Task: estimate the SevenNet-l3i5 (machine-learned potential) result for tetragonal Ni2Sc3Mg in #123.
Answer: volume of the unit cell 111.8 Å³, number of formula units Z 1 and volume per atom 18.63 Å³

Q: What does DFT (r2SCAN) give for orthorhombic ordered Hf0.25Zr0.25Ti0.5O2 in #47?
A: The volume of the unit cell (12 atoms) is 139.3 Å³ and the volume per atom is 11.61 Å³.

Q: What does MS2 give for cubic AlFe2Mo in #225 (remark: not the ground state)?
A: The volume of the unit cell (Z = 4) is 195.5 Å³.

Task: estimate the DFT (PBEsol) result for monoclinic Ag2Sb in #15.
Answer: volume of the unit cell (12 atoms) 236.1 Å³ and volume per atom 19.67 Å³

Task: estimate the DFT (r2SCAN) result for MnWN2 in P63/mmc.
Answer: volume of the unit cell 80.72 Å³ and number of atoms in the cell 8

Task: estimate the DFT (PBE) result for monoclinic VInMg2O6 in #9.
Answer: volume of the unit cell (Z = 4) 493.6 Å³

Task: estimate the PBE+D3(BJ) result for trigonal ZrW2S6 in #156.
Answer: volume of the unit cell (Z = 1) 166.0 Å³

Q: What does HSE06+D3 give for monoclinic Bi2CaNa4 in #11?
A: The volume of the unit cell is 383.5 Å³ and the number of atoms in the cell is 14.

Q: What does r²SCANh give for orthorhombic C3Si in #51?
A: The volume of the unit cell is 63.70 Å³ and the number of atoms in the cell is 8.

Task: estimate the DFT (PBE) result for monoclinic ZrGeO4 in #11.
Answer: volume of the unit cell (Z = 2) 144.9 Å³

Task: estimate the r²SCAN+D3(BJ) result for rock-salt RbCl in Fm-3m.
Answer: volume of the unit cell 280.9 Å³, number of formula units Z 4 and volume per atom 35.12 Å³

Task: estimate the SOGGA result for orthorhombic ZnCdSeTe in #25.
Answer: volume of the unit cell 110.7 Å³ and number of formula units Z 1

Q: What does PET-OMat-S (machine-learned potential) give for InGaAsP in Pmc21?
A: The volume of the unit cell is 200.0 Å³ and the number of atoms in the cell is 8.

Task: estimate the DFT (r2SCAN) result for cubic RuMgLa4 in #216.
Answer: volume of the unit cell (96 atoms) 2940 Å³ and volume per atom 30.62 Å³

Task: estimate the DFT (PBEsol) result for Pt4Al in I4/m.
Answer: volume of the unit cell (10 atoms) 148.3 Å³ and volume per atom 14.83 Å³

Q: What does rMS-RPBEl give for hexagonal NiIrRaSe6 in #187 (remark: doubtful: the cell's symmetry or starting geometry may have kept it from a lower structure)?
A: The volume of the unit cell (Z = 1) is 244.6 Å³.